Calculated properties

Ba4MgAl (P4/mmm) by r2SCAN => lowest Γ-point phonon frequency excluding acoustic modes (imaginary reported as negative) 23.61 cm⁻¹
IrCuCdH6 (C2) by r2SCAN shifted to the HSE06 gap => RI at 589 nm (51° from the c axis) 2.53, refractive index for 589 nm light polarised parallel to the b-axis 2.63, refractive index n at 29° from [100] (λ = 589 nm) 2.66
TbFe(CN)6·4H2O (Cmcm) by r2SCAN+rVV10 => specific heat capacity at constant volume cV (T = 298 K) 0.881 J/(g K)
SrCa2LaIr (P4/mmm) by HSE06 => D(E) averaged from about 0.2 eV below to about 0.2 eV above EF 0.624 states/eV per atom
RhBi2 (P-1), neutral oxygen at an interstitial site, 24-atom cell by PBEsol => D(E) averaged from about 0.4 eV below to about 0.4 eV above EF 0.429 states/eV per atom
rhodium metal (Fm-3m) by r2SCAN+rVV10 => incompressibility 295 GPa; vs experiment: bulk modulus 274.68 GPa
Ca2Au3Zn4Ga (P-4m2) by r2SCAN => partial DOS of Ca 3d states at EF per eV and Ca atom 0.57, partial DOS of Au 5d states at EF per eV and Au atom 0.074, partial DOS of Zn 3d states at EF per eV and Zn atom 0.008, partial DOS of Ga 4s states at EF per eV and Ga atom 0.059, partial DOS of Ga 4p states at EF per eV and Ga atom 0.65
KCuCl2 (R-3m) by r2SCAN => mean atomic volume 35.3 Å³/atom
B1 indium nitride, +1% uniaxial strain along [111], other dimensions held by GFN1-xTB (tight binding) => lowest Γ-point phonon frequency excluding acoustic modes (imaginary reported as negative) 250.4 cm⁻¹
SrScAgTe3 (Cmcm) by PET-OMAD-S (machine-learned potential) => incompressibility 41 GPa
Ti9Ta2Pd16 (Cm), close pair by HSE03 (remark: doubtful: it includes the strain energy of another functional's geometry) => pair association energy (negative favors association) -0.524 eV
Fm-3m NbC(100) on Fm-3m NbN(100) by r2SCAN+rVV10 => separation work 3.22 J/m^2, minimum interfacial distance 2.24 Å, work function difference (NbC minus NbN) 0.430 eV
Pd8Ge2As (C2/m) by r2SCAN => second-order elastic constant C46 10.0 GPa
SrCuO2 (Cmcm), +1.2% shear strain between [010] and [001] by PET-OMat-S (machine-learned potential) => lowest Γ-point phonon frequency excluding acoustic modes (imaginary reported as negative) 82.67 cm⁻¹
BaPtZn4 (Pmma) by r2SCAN => Vzz at the Ba nucleus -6.74 ×10²¹ V/m², EFG asymmetry (Ba) 0.31, absolute value of the nuclear quadrupole coupling constant of barium 38.4 MHz, highest Ba NQR frequency 19.5 MHz
LuZrGe4 (Amm2) by r2SCAN => formation energy -0.62 eV/atom
Hf2CS (R3m), nitrogen incorporated on the sulfur sublattice, 25% N by r2SCAN => unit cell dimension a 3.336 Å, unit cell dimension c 17.73 Å, average of the 6 shortest interatomic distances from the doping site 2.494 Å, volumetric strain based on volume per atom -4.080 %
La4CeP5 (I4/m) by r2SCAN+rVV10 => mean atomic volume 27.2 Å³/atom
MoRuB (Pnma) by r2SCAN => modulus of rigidity (G) 150 GPa, elastic modulus 387 GPa, ν 0.29, density ρ 9.88 g/cm³, B 302 GPa, A^U 0.47
Sr2CuZn7 (P-4m2) by r2SCAN => Cu 3d electron count per atom (filled states) 9.9, Cu 3d-band center vs. EF (occupied states) -2.95 eV, Zn 3d electron count per atom (filled states) 10, Zn 3d-band center vs. EF (occupied states) -7.39 eV
Rb2IrBr4F2 (I4/mmm) by r2SCAN+rVV10 => m* of holes parallel to the (001) plane 6.0 m0, hole effective mass along c 4.8 m0
Ba2TaO4 (I4/mmm), (101)-oriented surface, top layer a half-occupied layer of O, then Ba by r2SCAN => work function 1.72 eV
CaRh3ZnSi (P-6m2) by r2SCAN => unscreened intraband plasma energy 4.94 eV, minimum unscreened ħω_p over polarizations 3.06 eV, lowest plasmon excitation energy 11.73 eV, −Re(ε)/Im(ε) at a wavelength of 633 nm 0.60, solar absorptivity of the opaque material 35 %, luminous transmittance of a 10 nm thick film 32 %
TiMoGe (Pnma) by r2SCAN => mean interband ε″ (800–2500 nm) 35